DFT results

DFT (r2SCAN) gives LaPd2As2 (I4/mmm) an average volume per atom of 19.6 Å^3/atom.